Q: What does r²SCAN give for AgCuCdSiS4 (space group I-4, tetragonal)?
A: The band edge's slope at 300 K (conduction edge at a fixed lattice) is -0.12 meV/K, the band edge's zero point shift (conduction edge at a fixed lattice) is -37 meV and the band edge's shift at 300 K (conduction edge at a fixed lattice) is -59 meV.

Q: What does r²SCAN give for MgHg2CdSe4 (space group I-42m, tetragonal)?
A: The band edge's slope at 300 K (conduction edge at a fixed lattice) is 0.07 meV/K, the band edge's zero point shift (conduction edge at a fixed lattice) is -15 meV and the band edge's shift at 300 K (conduction edge at a fixed lattice) is 7 meV.

Task: estimate the r²SCAN result for tetragonal perovskite PbTiO3.
Answer: band edge's slope at 300 K (valence edge at a fixed lattice) 0.28 meV/K, band edge's zero point shift (valence edge at a fixed lattice) 126 meV and band edge's shift at 300 K (valence edge at a fixed lattice) 179 meV

Q: What does r²SCAN give for Y2SiO5 (space group P21/c)?
A: The band edge's slope at 300 K (conduction edge at a fixed lattice) is -0.38 meV/K, the band edge's zero point shift (conduction edge at a fixed lattice) is -273 meV and the band edge's shift at 300 K (conduction edge at a fixed lattice) is -328 meV.